{"formula": "InAuPd6", "sg": "C2/m", "xc": "DFT (r2SCAN)", "V/N [Å^3/atom]": 15.7}
{"formula": "Ca2MgMn2O8·2H2O", "sg": "P-1", "xc": "r2SCAN+U", "largest on-site spin moment (sphere-integrated) [μB]": 1.54}
{"formula": "BaNi(PO4)2", "sg": "P-3", "xc": "r2SCAN+U", "mean atoms-in-molecules (AIM) basin volume for Ba [Å³]": 23.6, "mean atoms-in-molecules (AIM) basin volume for Ni [Å³]": 6.5, "mean atoms-in-molecules (AIM) basin volume for P [Å³]": 2.9, "mean atoms-in-molecules (AIM) basin volume for O [Å³]": 13.9}
{"formula": "CaZnSnAs2", "sg": "Cmc21", "xc": "DFT (r2SCAN)", "dNN(Zn–As) [Å]": 2.50, "dNN(Sn–As) [Å]": 2.74, "dNN(Ca–As) [Å]": 3.00}
{"formula": "NpMnBr6", "sg": "R-3", "xc": "r2SCAN+U+rVV10", "μ_Mn [μB]": 4.54, "μ_Np [μB]": 3.04}
{"formula": "antimony mononitride", "sg": "C2/m", "xc": "r2SCAN+D3(BJ)", "V/N [Å^3/atom]": 30.2}
{"formula": "Ni(H3PO4)2(H2PO4)2", "sg": "P-1", "xc": "r2SCAN+U+rVV10", "hull distance [meV atom⁻¹]": 0.0, "crystallographic density Dx [g cm⁻³]": 2.60}
{"formula": "Cu3CoTi4", "sg": "I4mm", "case": "ε_biax = -0.8% in the (001) plane", "xc": "hybrid DFT (HSE06)", "DOS near EF (about ±0.2 eV) [states/eV per atom]": 0.510, "strain energy [meV atom⁻¹]": 0.659, "mean biaxial stress (tension positive) [GPa]": -1.097}
{"formula": "In3TlCs2I6", "sg": "C2/m", "xc": "r2SCAN+rVV10", "DOS-weighted average of E − E_VBM over occupied In 5s states [eV]": -2.81, "In 5p PDOS per atom integrated over occupied states": 1.0, "I 5p PDOS per atom integrated over occupied states": 5.4, "DOS-weighted average of E − E_VBM over occupied I 5p states [eV]": -1.84}
{"formula": "yttrium selenide fluoride", "sg": "P-6m2", "xc": "DFT (r2SCAN)", "hull distance [meV atom⁻¹]": 25, "energy of cohesion [eV/atom]": 5.70, "crystallographic density Dx [g cm⁻³]": 5.66}
{"formula": "AlNaK2O3", "sg": "Cmme", "xc": "DFT (r2SCAN)", "rms displacement of K along the a axis at 298 K [Å]": 0.120, "square root of the b-axis mean-square displacement of K at 298 K [Å]": 0.135, "u_rms of K along c at 298 K [Å]": 0.108, "rms displacement of Na along the a axis at 298 K [Å]": 0.101, "square root of the b-axis mean-square displacement of Na at 298 K [Å]": 0.108, "u_rms of Na along c at 298 K [Å]": 0.110}
{"formula": "CsVOF3", "sg": "Pbam", "xc": "r2SCAN+U", "molecular-field ordering temperature [K]": 30, "Curie-Weiss temperature θCW [K]": -27, "magnon bandwidth W [meV]": 17, "largest spin-wave velocity [km s⁻¹]": 8.7}